DFT results

* Zr2Hf4TaMoGe4 in I4mm: N12 density of states within about 0.4 eV of the Fermi level 0.678 states/eV per atom
* Mo3ReS6Te2 in Pmm2, neutral Te_S (site 3 of 3), supercell size: 24 atoms: rVV10 density of states within about 0.4 eV of the Fermi level 0.261 states/eV per atom
* Co2Ni9As in P4/mmm, -2.4% biaxial strain parallel to (001): PBEsol+SOC density of states within about 0.4 eV of the Fermi level 1.258 states/eV per atom, largest spin moment on one atom 1.684 μB, largest orbital moment on one atom, in size 0.092 μB
* NbRh in Pmma: SOGGA density of states within about 0.4 eV of the Fermi level 0.873 states/eV per atom
* AuIn2 in Pnma: AM05 density of states within about 0.4 eV of the Fermi level 0.387 states/eV per atom
* SrMg2Rh in R3m, neutral Va_Rh, supercell size: 32 atoms: DFT (PBEsol) density of states within about 0.4 eV of the Fermi level 0.536 states/eV per atom
* La2NiCuAs2 in P-6m2: OFR2 density of states within about 0.4 eV of the Fermi level 0.613 states/eV per atom
* MgLaRhSi2 in F222: rev-vdW-DF2 density of states within about 0.4 eV of the Fermi level 0.494 states/eV per atom